Computed values

K$_2$LiBO$_3$ in C2, neutral K vacancy defect (14-fold site), supercell size: 28 atoms; r2SCAN+D3(BJ); total magnetic moment per cell: 1 μB; maximum local spin moment: 0.129 μB
M-yttrium orthotantalate in C2/c, Ce replacing Y, site fraction 1/4; DFT (PBEsol); total magnetic moment per cell: 1 μB; maximum local spin moment: 0.822 μB
BaTaRhO6 in P312, Cl substituting for O, 16.7% Cl; r2SCAN+rVV10; total magnetic moment per cell: 1 μB; maximum local spin moment: 0.544 μB
ZnAl$_4$GeN$_6$ in Cm, neutral antisite Zn on the Al sublattice (site 2 of 2), supercell size: 36 atoms; mBEEF; total magnetic moment per cell: 1 μB; maximum local spin moment: 0.187 μB
SrZrO3 in Pnma, P substituting for O (site 2 of 2), 8.33% P; optB88-vdW; total magnetic moment per cell: 0.981 μB; maximum local spin moment: 0.662 μB
Sn3Si3N8 in C2, neutral N vacancy (site 1 of 4), 28-atom cell; DFT (PBEsol); total magnetic moment per cell: 0.917 μB; maximum local spin moment: 0.135 μB
LiLa$_2$FeO$_6$ in R-3, Ra replacing La, site fraction 1/8; r2SCAN+rVV10 (remark: not the ground state); total magnetic moment per cell: 13 μB; maximum local spin moment: 2.415 μB
PNO in I212121, neutral N vacancy, 48-atom cell; DFT (PBEsol); total magnetic moment per cell: 1 μB; maximum local spin moment: 0.111 μB
BaOsF$_6$ in R-3m, Sr replacing Ba, site fraction 1/4; r2SCAN meta-GGA; total magnetic moment per cell: 8 μB; maximum local spin moment: 1.210 μB
AgAlO2 in P63/mmc, V substituting for Al, 1 in 8; r2SCAN+rVV10; total magnetic moment per cell: 2 μB; maximum local spin moment: 1.605 μB
Ag$_2$CuVTe$_4$ in P-42m, Cd replacing Cu, site fraction 1/4; r2SCAN meta-GGA; total magnetic moment per cell: 1 μB; maximum local spin moment: 1.047 μB
In3GaSe4 in R3m, Br substituting for Se (site 3 of 4), 1 in 16; rVV10 (remark: doubtful); total magnetic moment per cell: 0.407 μB; maximum local spin moment: 0.043 μB
VH$_4$O$_2$Cl$_2$ in C2/m, neutral Cl self-interstitial, supercell size: 45 atoms; TASK (remark: not the ground state); total magnetic moment per cell: 14 μB; maximum local spin moment: 2.673 μB
AlVO$_4$ (aluminium orthovanadate) in F-43m, Ti replacing vanadium, dopant: Ti, 25%; mBEEF; total magnetic moment per cell: 1 μB; maximum local spin moment: 0.171 μB
zinc-blende HgSe in F-43m, Ir substituting for Hg, 1 in 16; mBEEF (remark: doubtful: the moment doesn't fit the electron count, so bands are partly filled on this k-mesh); total magnetic moment per cell: 1.989 μB; maximum local spin moment: 0.989 μB
LiH2N, neutral Li vacancy in a sheet, 48-atom cell; TM (remark: doubtful: the moment doesn't fit the electron count, so bands are partly filled on this k-mesh); total magnetic moment per cell: 0.668 μB; maximum local spin moment: 0.080 μB
SrNi$_2$F$_6$ in P-31m, Pt replacing Ni, site fraction 1/6; r2SCAN+rVV10; total magnetic moment per cell: 8 μB; maximum local spin moment: 1.756 μB
CuAlF$_6$ in R-3, neutral H at an interstitial site, supercell size: 32 atoms; BLYP; total magnetic moment per cell: 7 μB; maximum local spin moment: 1.012 μB
In$_2$BAs$_3$ in P3m1, Cd replacing In (site 4 of 4), site fraction 1/16; r2SCAN+rVV10 (remark: doubtful: the moment doesn't fit the electron count, so bands are partly filled on this k-mesh); total magnetic moment per cell: 0.564 μB; maximum local spin moment: 0.058 μB
ScMnF$_5$ in C2/c, Sb replacing Mn, site fraction 1/4; r2SCAN+rVV10; total magnetic moment per cell: 16 μB; maximum local spin moment: 4.367 μB
LaBiO3 in P21/c, neutral Bi vacancy, 40-atom cell; DFT-LDA; total magnetic moment per cell: 1 μB; maximum local spin moment: 0.196 μB
delafossite silver indium oxide, Re replacing Ag, site fraction 1/7; DFT (PBEsol); total magnetic moment per cell: 4.074 μB
stannite CuMn$_2$InSe$_4$, neutral Mn self-interstitial, supercell size: 32 atoms; N12; total magnetic moment per cell: 5 μB; maximum local spin moment: 4.027 μB